SnSeTe (space group P3m1) by rev-vdW-DF2 → volume of the conventional unit cell (3 atoms) 83.72 Å³
TlNa2AgO2 (space group #107) by DFT (PBE) → volume of the conventional unit cell (Z = 2) 222.8 Å³
ordered Sn0.5Si0.5O2 (space group #82) by DFT (LDA) → volume of the conventional unit cell 206.2 Å³, number of atoms in the cell 12
Sr2Au2InAg (space group #1) by HISS → volume of the conventional unit cell 158.3 Å³, number of atoms in the cell 6
Cs2Zn3N2Te (space group #191) by MACE-MPA-0 (machine-learned potential) → volume of the conventional unit cell (Z = 1) 241.3 Å³
Ti8C2N3 (space group C2/m) by DFT (r2SCAN) → volume of the conventional unit cell (Z = 2) 308.1 Å³, volume per atom 11.85 Å³
La2MnO4 (space group #139) by vdW-DF2 (remark: not the ground state) → volume of the conventional unit cell (14 atoms) 223.3 Å³, volume per atom 15.95 Å³
Sr(OH)2·H2O (space group #7) by r2SCAN+rVV10 → volume of the conventional unit cell (16 atoms) 149.8 Å³, volume per atom 9.360 Å³